Within DFT (r2SCAN), AgYBaTe₃ in Cmcm is found to have a unit cell volume of 787.2 Å³ and a number of atoms in the cell of 24.